First-principles data

[HSE06 hybrid DFT] Co3MnO8 (space group No. 166): calculated band gap = 2.39 eV
[DD-RSH-CAM] MgCdZn3Se5 (space group R3m), on the lattice of MgCdZn3S5: calculated band gap = 3.13 eV
[rMS-RPBEl] LaSc5Rh4 (space group No. 123): calculated band gap = 0.00 eV
[HSE06 hybrid DFT] UMoO5 (space group C2/c): calculated band gap = 0.68 eV
[HSE06 hybrid DFT] BaCoF4 (space group Cc): calculated band gap = 5.14 eV
[HSE06+D3] C7H4Br2O (space group No. 11), +3% biaxial strain parallel to (010): calculated band gap = 2.92 eV
[LDA+SOC] SnMo3Se3Te5 (space group P3m1): calculated band gap = 0.00 eV
[HSE06 hybrid DFT] Sr4Sb2O (space group No. 11): calculated band gap = 1.10 eV
[r2SCAN meta-GGA] RbNaLiTlF6 (space group No. 14): calculated band gap = 4.08 eV
[rVV10] YIn2SbTe6 (space group No. 6), cell parameters taken from BiIn2SbTe6 (remark: doubtful: the gap is so narrow that the bands may be crossed or inverted): calculated band gap = 0.11 eV
[r2SCAN+U+rVV10] Rb3AgMn2Br8 (space group No. 164): calculated band gap = 2.97 eV
[HSE06 hybrid DFT] ordered Rb0.25Na0.75CaBr3 (space group No. 204): calculated band gap = 5.68 eV
[DFT-LDA] PNO (space group Cc): calculated band gap = 5.00 eV
[HSE06 hybrid DFT] Sr2PoS (space group No. 123): calculated band gap = 2.57 eV
[r2SCAN+U] Cs2Cu3CrF12 (space group No. 166): calculated band gap = 1.03 eV
[DFT-LDA] Li2Ga (space group Cmcm), -1% uniaxial strain along [010]: calculated band gap = 0.00 eV